DFT (PBEsol) predicts that hexagonal tungsten mononitride (space group P63mc) has a unit cell volume (16 atoms) of 160.1 Å³.

DFT (PBEsol) predicts that tetragonal Ba5Mg30P7 (space group P4/mmm) has a unit cell volume of 1003 Å³ and a number of formula units Z of 1.

MACE-MPA-0 (machine-learned potential) gives Pb6S5Se (space group P-3m1) a cell volume V of 332.9 Å³, a number of formula units Z of 1 and a volume per atom of 27.74 Å³.

PET-OMAD-S (machine-learned potential) predicts that rhombohedral In2Ga2N3Sb (space group R3m) has a unit cell volume (hexagonal axes, 24 atoms) of 407.4 Å³.

PET-OMAD-S (machine-learned potential) gives LiAgCuTaTe4 (space group P222) a volume of the conventional unit cell (8 atoms) of 239.4 Å³.

r²SCAN+rVV10 predicts that RbAgF6 (space group R-3) has a volume of the unit cell (hexagonal axes) of 353.1 Å³ and a number of formula units Z of 3.

DFT (r2SCAN) predicts that trigonal InGaPSb (space group P3m1) has a volume of the conventional unit cell of 109.6 Å³ and a number of atoms in the cell of 4.

DFT (PBEsol) predicts that Pd3Mg2In (space group P-3m1) has a unit cell volume (6 atoms) of 96.57 Å³ and a volume per atom of 16.09 Å³.